DFT results

Co8Fe4Si3Ge [Pm-3m]
functional: PBEsol
volume of the conventional unit cell: 172.8 Å³
number of formula units Z: 1

ordered Hf0.5Ti0.5Ge [P2_1/m]
functional: PET-OMAD-S (machine-learned potential)
volume of the conventional unit cell: 134.4 Å³
number of atoms in the cell: 8

MoNb2N3 [Cm]
functional: BEEF-vdW
volume of the conventional unit cell (12 atoms): 128.8 Å³
volume per atom: 10.73 Å³

Zn2STe [P3m1]
functional: PBEsol
volume of the conventional unit cell: 93.72 Å³
number of formula units Z: 1
volume per atom: 23.43 Å³

ordered Cd0.25Zn0.75S [I-42m]
functional: HSE06+D3
volume of the conventional unit cell (16 atoms): 326.9 Å³

LaGaSe2 [P2_1/m]
functional: PBEsol
volume of the conventional unit cell: 191.6 Å³
number of atoms in the cell: 8

bcc elemental tantalum
functional: LDA
volume of the conventional unit cell (2 atoms): 34.67 Å³
volume per atom: 17.34 Å³

chalcopyrite-type zinc silicon diphosphide
functional: LDA
volume of the conventional unit cell (Z = 4): 296.6 Å³
volume per atom: 18.54 Å³

Rb2TaF4 [Fmmm]
functional: PET-OMat-S (machine-learned potential)
volume of the conventional unit cell (Z = 4): 553.7 Å³

SrPtSb [P-6m2]
functional: PBE
volume of the conventional unit cell (Z = 1): 83.08 Å³

YScV2O8 [I-4]
functional: PBEsol
volume of the conventional unit cell: 262.7 Å³
number of formula units Z: 2
volume per atom: 10.95 Å³

Nb2Pd2Pt [Cmcm]
functional: PBEsol
volume of the conventional unit cell: 311.6 Å³
number of atoms in the cell: 20

Ti2AlN [P6_3/mmc]
functional: r²SCAN
volume of the conventional unit cell: 104.5 Å³
number of formula units Z: 2
volume per atom: 13.07 Å³

Zr3Mn2Si3 [Cmcm]
functional: r²SCAN
volume of the conventional unit cell (Z = 4): 533.1 Å³

Y4PbS2 [Cmcm]
functional: r²SCAN+rVV10
volume of the conventional unit cell: 700.0 Å³
number of formula units Z: 4

Zr4Co3NiGe4 [I-42m]
functional: SevenNet-0 (machine-learned potential)
volume of the conventional unit cell (24 atoms): 381.3 Å³

Na2MgZnB2N4 [C222]
functional: TM
volume of the conventional unit cell: 289.1 Å³
number of formula units Z: 2

Mg2Sc2Te5 [P6_3/mmc]
functional: r²SCAN+rVV10
volume of the conventional unit cell: 509.2 Å³
number of formula units Z: 2

Ni6Au2Sn4BiSb [P1]
functional: PET-OMat-S (machine-learned potential)
volume of the conventional unit cell (14 atoms): 252.2 Å³
volume per atom: 18.01 Å³

CsIrS2 [R3m]
functional: MACE-MPA-0 (machine-learned potential)
volume of the conventional unit cell (hexagonal axes): 280.3 Å³
number of atoms in the cell: 12

Hf3Zr3AuSn [R3]
functional: N12
volume of the conventional unit cell (hexagonal axes, 24 atoms): 495.6 Å³

YMnGe2 [Cmcm]
functional: PBEsol
remark: not the ground state
volume of the conventional unit cell (Z = 4): 294.2 Å³
volume per atom: 18.39 Å³

LiLa2Rh3 [R-3m]
functional: r²SCAN
volume of the conventional unit cell (hexagonal axes, Z = 3): 333.0 Å³

HfCu2 [P6/mmm]
functional: HISS
volume of the conventional unit cell (Z = 1): 45.38 Å³

Li2CeVO4 [I-4m2]
functional: r²SCAN+U
volume of the conventional unit cell: 176.5 Å³
number of formula units Z: 2

LaPtN [P42/mmc]
functional: PBEsol
volume of the conventional unit cell: 107.0 Å³
number of formula units Z: 2

Ta7W6Bi2 [P4/mmm]
functional: r²SCAN
volume of the conventional unit cell (Z = 1): 292.7 Å³

Hf2SiC [P6_3/mmc]
functional: PBEsol
volume of the conventional unit cell: 121.1 Å³
number of atoms in the cell: 8

K2TlBr3 [Immm]
functional: PBEsol
volume of the conventional unit cell (Z = 2): 422.9 Å³
volume per atom: 35.24 Å³

TaVB3 [Cmcm]
functional: r²SCAN
volume of the conventional unit cell (20 atoms): 184.4 Å³

SnSeS [P3m1]
functional: PBE+D3(BJ)
volume of the conventional unit cell: 144.3 Å³
number of formula units Z: 2

RhTe3 [C2/m]
functional: r²SCAN+D4
volume of the conventional unit cell: 865.6 Å³
number of atoms in the cell: 32